First-principles data

monoclinic Pt₂SeTe₃ (space group Pm); PW91; unit cell volume: 152.2 Å³; number of formula units Z: 1
orthorhombic Al₆NbTi (space group Cmmm); r2SCAN; unit cell volume: 251.5 Å³; number of atoms in the cell: 16
Ta2Mn3Be (space group R-3m); HSE06; unit cell volume (hexagonal axes, Z = 3): 221.9 Å³
tetragonal Lu₂GeTe (space group I4₁/amd); r2SCAN+rVV10; unit cell volume (16 atoms): 407.7 Å³; volume per atom: 25.48 Å³
cubic Be₄Te₃O (space group P4̄3m); r2SCAN+rVV10; unit cell volume: 140.4 Å³; number of formula units Z: 1; volume per atom: 17.55 Å³
tetragonal In₂CdGeN₄ (space group I4̄2m); LDA; unit cell volume: 220.2 Å³; number of atoms in the cell: 16
orthorhombic Ti₃Hf (space group Pmmm); PBE; unit cell volume: 74.86 Å³; number of formula units Z: 1
cubic InZnRhNi (space group F4̄3m); r2SCAN; unit cell volume: 228.2 Å³; number of atoms in the cell: 16
Rb3NaZn2F9 (space group P-3m1); r2SCAN; unit cell volume: 216.2 Å³; number of atoms in the cell: 15
half-Heusler SnAuMg (space group F4̄3m); PBE; unit cell volume (Z = 4): 275.7 Å³
tetragonal TiSrN₂ (space group P4/nmm); HSE06; unit cell volume: 115.0 Å³; number of formula units Z: 2
monoclinic LiAsBr₄ (space group C2/c); r2SCAN+rVV10; unit cell volume (24 atoms): 647.3 Å³